| Formula | Space group | System | Functional | Remark | Result |
|---|---|---|---|---|---|
| La4NiO8(1 1 0) | #65 | spin-restricted | r²SCAN+U+rVV10 | - | specific surface energy 1.09 J/m2 |
| Fr3RhH6 | Fm-3m | - | r²SCAN shifted to the HSE06 gap | - | long-wavelength refractive index 1.93; electronic dielectric constant 3.73; index of refraction n for 589 nm light 1.99; Abbe number V_d 23; direct optical absorption onset E_onset at 1 μm⁻¹ 4.72 eV; calculated absorption onset energy minus bandgap 0.49 eV |
| Ta2VGe6 | C222 | - | r2SCAN | - | formation enthalpy -0.16 eV atom⁻¹ |
| SrPtBi2 | #63 | - | r²SCAN+rVV10 | - | ħω_p (intraband, unscreened) 3.95 eV; minimum unscreened plasma energy over polarizations 2.55 eV; position of the lowest plasmon resonance 10.85 eV; LSPR quality factor −ε′/ε″ (λ = 633 nm) 0.10; solar absorptivity of the opaque material 44 %; luminous transmittance of a 10 nm thick film 37 % |
| amorphous silicon lanthanum boron oxide (La/(Si+La+B) = 0.3, B/(Si+La+B) = 0.05) | - | - | r²SCAN+rVV10 | a learned potential made the glass | Cahill-Pohl minimum thermal conductivity at 300 K 0.86 W/m-K; glass-limit thermal conductivity from Cahill's formula for T ≫ Θ_D 0.95 W/m-K; P-wave velocity V_P 4.76 km s⁻¹; shear sound velocity 2.58 km s⁻¹ |
| CuScS2 | P3m1 | P on S's site, site 1c at 2/3 1/3 0.14, in the growth that favours it most | r²SCAN with HSE06 band edges | - | formation energy (charge 0, Fermi level at VBM) 1.52 eV; formation energy (charge -1, Fermi level at VBM) 1.61 eV |
| Hg3ZnS4 | #215 | neutral zinc self-interstitial, 32-atom cell, μ_i = μ_i(pure element) | PBEsol+D3(BJ) | doubtful: it includes the strain energy of another functional's geometry | formation enthalpy 0.62 eV |
| Hf2W4Al3C3 | #15 | - | r2SCAN | - | N(E_F) 0.41 per eV per atom |
| Ag2AsPSe4 | #1 | free holes | r²SCAN+SOC | - | Seebeck coefficient at 300 K and a carrier concentration of 1e+18 cm⁻³ 643 uV/K; Seebeck coefficient at 300 K and a carrier concentration of 1e+19 cm⁻³ 446 uV/K; Seebeck coefficient at 300 K and a carrier concentration of 1e+20 cm⁻³ 256 uV/K; Seebeck coefficient at 300 K and a carrier concentration of 1e+21 cm⁻³ 97 uV/K |
| SrCa4O5 | #12 | calcium antisite on the strontium site, growth conditions giving the lowest defect formation energy | r²SCAN with HSE06 band edges | Its formation energy is below zero at every Fermi level, so either the crystal takes up this defect in bulk, or a competing phase that would limit it isn't listed | energy of defect formation with the Fermi level at the gap centre -0.13 eV |
| BiCdS2Br | #12 | bromine vacancy, growth conditions giving the lowest defect formation energy | r²SCAN with HSE06 band edges | further charges may be stable | energy of defect formation with the Fermi level at the gap centre 0.38 eV |
| chalcopyrite zinc tin nitride | - | biaxial ε_∥ = +1%, (001) plane | HSE06 | - | average volume per atom 13.6 Å³/atom |
| Mn6Ga5 | #12 | - | r2SCAN | - | worst-axis ρ_0λ 39.6 ×10⁻¹⁶ Ω m²; degree of spin polarization of the current 8 % |
| C7H7CoNO6 | #15 | - | r²SCAN+rVV10 | - | shear modulus μ 15.8 GPa; modulus of elasticity in tension 41.4 GPa; Poisson's ratio 0.31; D_calc 2.13 g cm⁻³; incompressibility K 23.9 GPa; A_U 5.0 |
| Ti2Cu3Al(0 1 0) | #65 | t_film = 6.3 Å | AM05 | - | magnetization M 0.15 μ_B/atom |
| Mn3V2O8 | Cmce | - | r²SCAN+U | - | average linear TEC at T = 1000 K 9.7 ppm/°C |